{"compound": "Ti3MoAl2", "space_group": "P4/mmm", "method": "r²SCAN", "volume of the unit cell (Z = 1) [Å³]": 96.42, "volume per atom [Å³]": 16.07}
{"compound": "Sr4Zn", "space_group": "I4/mmm", "method": "r²SCAN", "cell volume V (Z = 2) [Å³]": 446.6}
{"compound": "Li2ClI", "space_group": "R-3m", "method": "RPBE", "unit-cell volume (hexagonal axes) [Å³]": 285.8, "number of atoms in the cell": 12}
{"compound": "NbNi2Rh", "space_group": "Pmmn", "method": "r²SCAN", "volume of the conventional unit cell (Z = 2) [Å³]": 103.1}
{"compound": "CsPu2Cl5", "space_group": "Immm", "method": "r2SCAN+rVV10", "conventional cell volume (Z = 2) [Å³]": 462.6}
{"compound": "CdHg2Se3", "space_group": "P3m1", "method": "Stillinger-Weber (force field)", "unit-cell volume (6 atoms) [Å³]": 168.0}
{"compound": "niobium diselenide (NbSe2)", "space_group": "Pmmn", "method": "r2SCAN+rVV10", "unit cell volume [Å³]": 1062, "number of formula units Z": 16, "volume per atom [Å³]": 22.13}
{"compound": "Ti2IrO6", "space_group": "P21/c", "method": "r2SCAN+U", "unit cell volume [Å³]": 187.7, "number of formula units Z": 2}
{"compound": "6H-perovskite Ba3Ir2CoO9", "method": "PBE+U", "volume of the conventional unit cell [Å³]": 413.4, "number of atoms in the cell": 30, "volume per atom [Å³]": 13.78}
{"compound": "Sc4NiRh2Pd", "space_group": "R-3m", "method": "r²SCAN", "volume of the conventional unit cell (hexagonal axes, Z = 3) [Å³]": 400.3}
{"compound": "L12 TaRh3", "space_group": "Pm-3m", "method": "vdW-DF-cx", "cell volume (Z = 1) [Å³]": 57.52, "volume per atom [Å³]": 14.38}
{"compound": "LaTiIr2Ga", "space_group": "I-4m2", "method": "MS-PBEl", "unit cell volume [Å³]": 191.9, "number of formula units Z": 2, "volume per atom [Å³]": 19.19}
{"compound": "NiCu2Al", "space_group": "Cmmm", "method": "EAM (force field)", "remark": "doubtful: it relaxed to a cell whose proportions differ from the given one's by over 8%", "unit cell volume (8 atoms) [Å³]": 102.4}
{"compound": "cesium hexafluoroosmate(IV) (Cs2OsF6)", "space_group": "P-3m1", "method": "r2SCAN+rVV10", "cell volume V (9 atoms) [Å³]": 162.4, "volume per atom [Å³]": 18.04}
{"compound": "zinc-blende ZnSe", "space_group": "F-43m", "method": "GGA-PBEsol", "unit cell volume [Å³]": 179.3, "number of formula units Z": 4}
{"compound": "Co2AlFe", "space_group": "P4/mmm", "method": "LDA", "volume of the conventional unit cell [Å³]": 43.04, "number of atoms in the cell": 4, "volume per atom [Å³]": 10.76}